First-principles data

Crystal	Symmetry	Theory	Result
K$_2$Be$_3$SiAs$_4$	No. 21	GGA-PBE	unit cell volume (Z = 2) 416.4 Å³; volume per atom 20.82 Å³
RuNi3Ge2	P4mm	LDA	unit cell volume 72.92 Å³; number of formula units Z 1
TiTaC$_2$	No. 166	r2SCAN+rVV10	unit cell volume (hexagonal axes, Z = 3) 127.1 Å³
Zr$_3$SiO$_8$	No. 121	PBE0	unit cell volume 255.4 Å³; number of formula units Z 2; volume per atom 10.64 Å³
Ca$_2$Bi	No. 139	PET-OMAD-S (machine-learned potential)	unit cell volume (12 atoms) 384.1 Å³
La2InGe	Amm2	GGA-PBEsol	unit cell volume (8 atoms) 229.4 Å³
Zr4IrAu	P4/mmm	r²SCAN	unit cell volume 121.7 Å³; number of formula units Z 1
InSb2Se3	P-1	r2SCAN+rVV10	unit cell volume 349.8 Å³; number of atoms in the cell 12
RbCu$_3$Br$_4$	No. 155	r2SCAN+rVV10	unit cell volume (hexagonal axes) 612.0 Å³; number of formula units Z 3; volume per atom 25.50 Å³
MgZr$_3$	No. 194	SG4	unit cell volume 174.5 Å³; number of formula units Z 2
Al$_3$Ga$_3$As$_4$Sb$_2$	No. 8	GGA-PBE	unit cell volume (Z = 2) 617.3 Å³; volume per atom 25.72 Å³
Na$_2$InPaTe$_4$	No. 10	r2SCAN+rVV10	unit cell volume 252.6 Å³; number of atoms in the cell 8
Fe$_2$ZnGa	No. 123	r²SCAN	unit cell volume (Z = 1) 51.08 Å³; volume per atom 12.77 Å³
ReRh	No. 62	r²SCAN	unit cell volume (8 atoms) 112.4 Å³
rhodium monosilicide	No. 14	PET-OMAD-S (machine-learned potential)	unit cell volume 103.9 Å³; number of atoms in the cell 8
ScVSb	No. 62	MACE-MPA-0 (machine-learned potential)	unit cell volume 234.7 Å³; number of formula units Z 4; volume per atom 19.56 Å³
Rb$_2$Te$_2$	No. 127	r2SCAN+rVV10	unit cell volume 621.0 Å³; number of formula units Z 4
Nd3Os4Ge13	Pm-3n	r²SCAN	unit cell volume 759.6 Å³; number of formula units Z 2
Pd3Rh4PtAg4	Cm	r²SCAN	unit cell volume 365.7 Å³; number of atoms in the cell 24; volume per atom 15.24 Å³
NbCoNO	No. 129	HSE	unit cell volume (Z = 2) 72.65 Å³
indium monobismuthide	No. 59	r²SCAN	unit cell volume 119.5 Å³; number of atoms in the cell 4
AlBN$_2$	No. 59	rev-vdW-DF2	unit cell volume (Z = 2) 75.87 Å³
TaSn$_2$	No. 140	SOGGA	unit cell volume 258.8 Å³; number of atoms in the cell 12
double perovskite Ba$_2$NaReO$_6$	-	GGA-PBE	unit cell volume 590.2 Å³; number of formula units Z 4